r2SCAN+rVV10 gives a monoclinic Al$_7$In$_3$Sb$_{10}$(130) slab (Cm, monoclinic) a surface energy of 0.63 J/m2.

HSE06 predicts that the (110) surface of Mg2Rh (I4/mmm) (11.2 Å film) (remark: doubtful: it includes the strain energy of another functional's geometry) has a surface energy of 1.43 J/m2.